Simulation summary

[DFT-LDA] tetragonal Pr₂S₂Te [No. 139]: magnetization M = 0.80 Bohr magnetons per atom
[r²SCAN] tetragonal TiPt₁₂In₃ intermetallic [No. 123] (remark: metallic, and in good metals electrons carry most of the heat): Pugh's ductility index (B/G) = 2.96, longitudinal sound velocity vL = 4.29 km s⁻¹, shear wave velocity = 2.07 km s⁻¹, Debye velocity = 2.33 km s⁻¹, Debye temp. = 276 K, minimum phonon thermal conductivity = 0.74 W m-1 K-1
[r²SCAN] hexagonal Zr₄AlC₂Se [No. 187]: reflectivity for light of wavelength 450 nm = 39 %, reflectivity for light of wavelength 550 nm = 44 %, reflectivity for light of wavelength 633 nm = 46 %, reflectivity for light of wavelength 650 nm = 47 %
[HSE12s] orthorhombic niobium palladium silicide NbPdSi [No. 62], Au replacing Pd, 1/8 substitution: DOS near EF (about ±0.4 eV) = 0.414 states/eV per atom
[HSE06 + spin-orbit coupling] Ge–In₀.₀₆₂₅Al₀.₆₈₇₅Ga₀.₂₅As₀.₀₆₂₅P₀.₇₅Sb₀.₁₈₇₅ heterointerface, (110) orientation, at the in-plane lattice constant of GaAs (remark: this method failed a lab check: barrier for electrons): conduction-band offset (In₀.₀₆₂₅Al₀.₆₈₇₅Ga₀.₂₅As₀.₀₆₂₅P₀.₇₅Sb₀.₁₈₇₅ minus Ge) = -0.00353 eV
[r2SCAN+rVV10] monoclinic Be₂ClF₇(001) surface [No. 9] (remark: may be polar): surface energy = 0.83 J m-2
[HSE06+BSE] monoclinic SO₃ [No. 14], shear strain of +4.5% between the [001] and [010] directions: binding energy E_bind of the lowest momentum-direct exciton = 2.233 eV, lowest dipole-allowed exciton energy = 5.807 eV, lowest photon energy hν with α ≥ 10 μm⁻¹ = 5.663 eV, optical reflectance for 589 nm light = 6.728 %, RI at 589 nm = 1.700
[PET-MAD-S 1.6 (machine-learned potential)] In7As2Bi5 [R3m]: bulk modulus = 39 GPa
[r²SCAN] trigonal cadmium mercury zinc sulfide CdHgZnS₃ [No. 156] (remark: without LO-TO splitting): highest Γ-point phonon frequency = 323 1/cm
[a dielectric-dependent hybrid + spin-orbit coupling] β-Al₀.₂₅In₀.₂₅Ga₁.₅O₃–β-AlGaO₃ heterointerface, (010) orientation, at the in-plane lattice constant of β-Ga₂O₃ (remark: this method failed a lab check: barrier for holes): valence-band offset (β-Al₀.₂₅In₀.₂₅Ga₁.₅O₃ minus β-AlGaO₃) = -0.00311 eV
[r²SCAN] VFe2Ni3 [P4/mmm], +2.4% biaxial strain in the (001) plane, other dimensions held: DOS near EF (about ±0.2 eV) = 0.699 states/eV per atom, spin polarisation near the Fermi level = -25.09 %, highest spin moment of any atom = 2.921 μ_B
[r2SCAN+rVV10] tetragonal francium thallium fluoride Fr₄TlF₅ [No. 79], O replacing F (5-fold site), 1/15 substitution: M_tot per cell = 1 μ_B, highest spin moment of any atom = 0.489 μ_B
[GGA-PBEsol] LaScPd₂Ga₂ intermetallic, (101̄0)-oriented film, roughly 12 angstroms thick: calculated energy gap = 0.00 eV
[r2SCAN+rVV10 with HSE06 band edges] LiAlTe2 [I-42d], Si on Al's site, in the growth that favours it most: defect formation energy ΔHD,q (q = +1, EF = EV) = -0.64 eV, defect formation energy ΔHD,q (q = 0, EF = EV) = 1.25 eV, defect formation energy ΔHD,q (q = -1, EF = EV) = 3.33 eV, defect formation energy ΔHD,q (q = -2, EF = EV) = 6.64 eV, defect formation energy ΔHD,q (q = -3, EF = EV) = 10.09 eV
[r²SCAN] tetragonal scandium chromium aluminum carbide Sc₂CrAlC [No. 123]: bare conduction-electron plasma energy Ep = 2.30 eV, minimum Drude plasma frequency over polarization directions = 2.07 eV, lowest plasmon energy = 14.50 eV, total solar absorptance of an opaque surface = 49 %, visible light transmittance of a 10 nm film = 32 %, spectral width of the hyperbolic regime = 0.00 eV
[r²SCAN] tetragonal Ti₃Fe₄Zn intermetallic [No. 123]: bulk modulus = 120 GPa